When the titanium molybdenum selenide TiMo₂Se₆ (No. 156) is calculated with r2SCAN+D3(BJ), the unit cell volume (9 atoms) is 187.6 Å³ and the volume per atom is 20.84 Å³.
When In₄S₂Se₃ (No. 11) is calculated with r2SCAN+rVV10, the unit cell volume (18 atoms) is 476.3 Å³.